Calculated properties

| formula | symmetry | functional | result | observed |
|---|---|---|---|---|
| La6SbSe2S3 | C2/m | r2SCAN+rVV10 | formation energy relative to the convex hull 22 meV atom⁻¹; cohesive energy 5.79 eV/atom; D(EF) 0.46 per eV per atom; bare electronic specific heat coefficient γ 13.0 mJ/(mol K²); crystallographic density Dx 6.03 g cm⁻³; formation energy per atom including spin-orbit coupling -2.227 eV/atom | - |
| Ba2MgScSe5 | Cmc21 | r2SCAN+rVV10 | formation energy relative to the convex hull 103 meV atom⁻¹; cohesive energy 4.53 eV/atom; D(EF) 0.68 per eV per atom; bare electronic specific heat coefficient γ 14.40 mJ/(mol K²); crystallographic density Dx 4.86 g cm⁻³ | - |
| Ni15FeGe4 | P4/mmm | r²SCAN | formation energy relative to the convex hull 7 meV atom⁻¹; cohesive energy 4.71 eV/atom; D(EF) 0.46 per eV per atom; bare electronic specific heat coefficient γ 21.8 mJ/(mol K²); crystallographic density Dx 9.26 g cm⁻³ | - |
| SnPd5Sb | P4/mmm | r²SCAN | formation energy relative to the convex hull 10 meV atom⁻¹; cohesive energy 4.23 eV/atom; D(EF) 0.39 per eV per atom; bare electronic specific heat coefficient γ 6.44 mJ/(mol K²); crystallographic density Dx 10.56 g cm⁻³; formation energy per atom including spin-orbit coupling -0.465 eV/atom | - |
| CuScSi3 | P2/m | r²SCAN | formation energy relative to the convex hull 109 meV atom⁻¹; cohesive energy 4.72 eV/atom; D(EF) 0.17 per eV per atom; bare electronic specific heat coefficient γ 2.05 mJ/(mol K²); crystallographic density Dx 4.04 g cm⁻³ | - |
| SnAsTe3 | P21/m | r2SCAN+rVV10 | formation energy relative to the convex hull 36 meV atom⁻¹; cohesive energy 2.89 eV/atom; D(EF) 0.38 per eV per atom; bare electronic specific heat coefficient γ 4.50 mJ/(mol K²); crystallographic density Dx 6.14 g cm⁻³; formation energy per atom including spin-orbit coupling -0.081 eV/atom | - |
| rock-salt scandium phosphide (ScP) | Fm-3m | r²SCAN | formation energy relative to the convex hull 0.0 meV atom⁻¹; cohesive energy 5.40 eV/atom; D(EF) 0.10 per eV per atom; bare electronic specific heat coefficient γ 0.48 mJ/(mol K²); crystallographic density Dx 3.35 g cm⁻³ | cohesive energy = 1062 kJ/mol (heats of formation), density = 3.28 g/cm³ (X-ray) |
| ZrCeNaS4 | Imma | r2SCAN+rVV10 | formation energy relative to the convex hull 101 meV atom⁻¹; cohesive energy 5.32 eV/atom; D(EF) 0.31 per eV per atom; bare electronic specific heat coefficient γ 5.18 mJ/(mol K²); crystallographic density Dx 3.49 g cm⁻³ | - |